- GaAlAs2 (C222): PET-OMAD-S (machine-learned potential) volume of the conventional unit cell 548.2 Å³, number of formula units Z 6
- MnFeSe2 (P-4m2): vdW-DF-cx volume of the conventional unit cell (Z = 1) 70.75 Å³
- indium gallium aluminum arsenide InGa3AlAs5 (R3m): HSE volume of the conventional unit cell (hexagonal axes) 720.7 Å³, number of formula units Z 3, volume per atom 24.02 Å³
- rubidium gold sulfide RbAuS (Cmcm): GGA-PBEsol volume of the conventional unit cell 352.5 Å³, number of atoms in the cell 12
- calcium manganese iron germanide CaMnFeGe2 (I-4m2): r²SCAN volume of the conventional unit cell (Z = 2) 179.7 Å³, volume per atom 17.97 Å³
- ordered Zn0.5Hg0.5S (P-4m2): GGA-PBEsol volume of the conventional unit cell (4 atoms) 88.62 Å³
- SrLaAsSe (P21/m): PET-MAD-S 1.6+D3(BJ) (machine-learned potential) volume of the conventional unit cell (Z = 2) 239.0 Å³, volume per atom 29.87 Å³
- Mg2CdV2O8 (Cmce): r²SCAN volume of the conventional unit cell 612.6 Å³, number of formula units Z 4
- Si1 Sn1 (P6_3mc): LDA volume of the conventional unit cell 106.6 Å³, number of formula units Z 2
- Ni7Ag2 intermetallic (P-62m): EAM (force field) volume of the conventional unit cell 116.2 Å³, number of formula units Z 1
- TiTaRu2 intermetallic (P-6m2): GGA-PBEsol volume of the conventional unit cell (Z = 1) 60.08 Å³, volume per atom 15.02 Å³
- In2BAlSb4 (Pm): PET-MAD-S 1.6 (machine-learned potential) volume of the conventional unit cell 230.5 Å³, number of formula units Z 1
- C9H5N (P-1): r2SCAN+D3(BJ) volume of the conventional unit cell (Z = 2) 324.9 Å³
- RuAg intermetallic (R-3m): optB86b-vdW volume of the conventional unit cell (hexagonal axes) 90.91 Å³, number of formula units Z 3
- tantalum vanadium nitride TaV2N3 (P-3m1): SevenNet-l3i5 (machine-learned potential) volume of the conventional unit cell (Z = 1) 56.47 Å³
- Pt2Hg3Se2Te3 (C2/m): GGA-PBEsol volume of the conventional unit cell (20 atoms) 468.1 Å³